{"compound": "BaVN3", "space_group": "Cmcm", "method": "r2SCAN", "remark": "has imaginary modes; without LO-TO splitting", "highest zone-center phonon [cm-1]": 1146}
{"compound": "HfCu2Rb2S4", "space_group": "No. 21", "method": "HSEsol", "lowest optical phonon at the zone centre (negative if imaginary) [cm⁻¹]": 49.29}
{"compound": "MnBa2Se3", "space_group": "No. 62", "method": "r2SCAN+rVV10", "elastic constant (C44) [GPa]": 23.7, "elastic constant (C55) [GPa]": 24.4, "elastic constant (C66) [GPa]": 30.4}
{"compound": "Zn4STe3", "space_group": "No. 121", "method": "r2SCAN+D4+SOC", "electron effective mass [m_e]": 0.14}
{"compound": "ZnMg2O3", "space_group": "No. 36", "system": "F_{O} center, 4a position (0, 0.33, 0.89), optimal growth conditions for forming this defect", "method": "r2SCAN with HSE06 band edges", "formation energy with Fermi level at valence band top (charge +1) [eV]": -2.36, "formation energy with Fermi level at valence band top (charge 0) [eV]": 1.82, "formation energy with Fermi level at valence band top (charge -1) [eV]": 6.63}
{"compound": "Ba2Pt3Ga", "space_group": "Pmm2", "method": "r2SCAN", "absorption of a small sphere in water (400 to 700 nm) [μm²/μm³]": 15, "absorption of a small sphere in water (700 to 1350 nm) [μm²/μm³]": 6.7}
{"compound": "CaBeGe", "space_group": "F-43m", "method": "r2SCAN", "volume [Å³/atom]": 21.0}
{"compound": "AgAu2Zn6", "space_group": "C2/m", "method": "r2SCAN", "states at the Fermi level per eV per atom of its element (Ag 4d)": 0.031, "states at the Fermi level per eV per atom of its element (Au 5d)": 0.051, "states at the Fermi level per eV per atom of its element (Zn 3d)": 0.005}
{"compound": "Na2KBO3", "space_group": "No. 59", "method": "r2SCAN", "electrons per atom (filled shells, K 3p)": 6.0, "band centre from the valence band top (filled shells, K 3p) [eV]": -13.06, "electrons per atom (filled shells, B 2p)": 1.1, "band centre from the valence band top (filled shells, B 2p) [eV]": -4.04, "electrons per atom (filled shells, O 2p)": 5.1, "band centre from the valence band top (filled shells, O 2p) [eV]": -2.37}
{"compound": "ZnCa2O2Br2", "space_group": "No. 12", "method": "r2SCAN", "lowest optical phonon at the zone centre (negative if imaginary) [cm⁻¹]": 61.98, "mean electronic relative permittivity": 3.682, "long-wavelength refractive index (mean over directions)": 1.919}
{"compound": "SnGaPd4Mg2", "space_group": "No. 166", "method": "r2SCAN", "quadrupole coupling size (Ga) [MHz]": 2.95, "highest NQR line (Ga) [MHz]": 1.47, "field gradient Vzz (Sn) [×10²¹ V/m²]": -0.79, "field gradient's asymmetry (Sn)": 0.00}
{"compound": "V2CrPd", "space_group": "P4/mmm", "method": "r2SCAN", "interband ε2 (3 eV)": 21, "interband ε2 (5 eV)": 11}